Within GGA-PBEsol, Ti2NiAl3 (R-3m) is found to have a cell volume V (hexagonal axes) of 262.0 Å³, a number of atoms in the cell of 18 and a volume per atom of 14.55 Å³.
ScCuPtSn (F-43m) was studied in HSE, where its cell volume V (Z = 4) equals 272.3 Å³.
Within rVV10, GeYGa3Te7 (P3m1) is found to have a cell volume V (Z = 1) of 359.3 Å³.
Within GGA-PBE, HfSiS (P4/nmm) is found to have a cell volume V of 100.7 Å³ and a number of atoms in the cell of 6.
ZrVC2 (R-3m) was studied in GGA-PBEsol, where its cell volume V (hexagonal axes, 12 atoms) equals 127.8 Å³.
Within r2SCAN+rVV10, Sn2HfSiO6 (R3) is found to have a cell volume V (hexagonal axes, 30 atoms) of 451.9 Å³.
zinc fluoride (Fd-3m) was studied in GGA-PBE, where its cell volume V (24 atoms) equals 695.3 Å³ and its volume per atom equals 28.97 Å³.
Within MACE-MPA-0 (machine-learned potential), ZrTaNb5N7 (Cm) is found to have a cell volume V (Z = 2) of 316.5 Å³ and a volume per atom of 11.30 Å³.